1. KNbWO6 [Imma]: HSE theoretical least direct gap 4.35 eV
2. Na2MnScO3F [P6_3mc]: r2SCAN+U theoretical least direct gap 2.45 eV
3. Li4MoO5 [I4/m]: r²SCAN theoretical least direct gap 2.41 eV
4. Li2PbZrF8 [I-4]: HSE theoretical least direct gap 6.78 eV
5. BiCdSe2Cl [C2/m]: HSE theoretical least direct gap 2.00 eV
6. Co6Fe3Si3O16 [C2]: r²SCAN theoretical least direct gap 0.63 eV
7. cubic antiperovskite Sr3AsN: HSE theoretical least direct gap 1.22 eV
8. YAgS2 [I4_1md]: HSE theoretical least direct gap 3.15 eV
9. NaAs4O6Br [C2/m]: HSE theoretical least direct gap 4.55 eV
10. InAlSiO4 [Pna2_1]: r2SCANh theoretical least direct gap 3.50 eV, density 3.68 g/cm³
11. matlockite-type SrClF [P4/nmm]: r²SCAN theoretical least direct gap 6.51 eV
12. K2NaMoO3F3 [P42nm]: HSE theoretical least direct gap 4.65 eV